First-principles data

Calculations on a titanium nitride bromide/In2Se3-tet van der Waals heterostructure with r²SCAN+rVV10 with HSE06 band edges (remark: unreliable, as it has next to no gap) yield a barrier height for electrons going from the bottom layer to the top layer of -1.057 eV.
With r²SCAN+rVV10 with HSE06 band edges, we obtain for a MoSeTe/indium monoselenide van der Waals heterostructure a barrier height for electrons going from the bottom layer to the top layer of 0.619 eV.
Calculations on a zirconium nitride bromide/HfSeS van der Waals heterostructure with r²SCAN+rVV10 with HSE06 band edges yield a barrier height for electrons going from the bottom layer to the top layer of 0.309 eV.
With r²SCAN+rVV10 with HSE06 band edges, we obtain for a mercuric iodide/WSi₂N₄ van der Waals heterostructure a barrier height for electrons going from the bottom layer to the top layer of -0.953 eV.
With r²SCAN+rVV10 with HSE06 band edges, we obtain for a tin disulfide/tungsten sulfoselenide van der Waals heterostructure a barrier height for electrons going from the bottom layer to the top layer of -0.905 eV.